Simulation summary

crystal & symmetry & method & result \\
\hline
Cd2HgZnSTe3 & Amm2 & PET-OMat-S (machine-learned potential) & unit-cell volume (16 atoms) 513.5 Å³; volume per atom 32.09 Å³ \\
Ag$_2$InBS$_4$ & I-4 & DFT (PBEsol) & cell volume V 313.4 Å³; number of formula units Z 2 \\
ScYAsSb & R3m & PET-OMat-S (machine-learned potential) & cell volume V (hexagonal axes) 301.0 Å³; number of formula units Z 3 \\
Nb$_7$C$_2$N$_5$ & Immm & DFT (PBEsol) & volume of the unit cell (28 atoms) 298.4 Å³; volume per atom 10.66 Å³ \\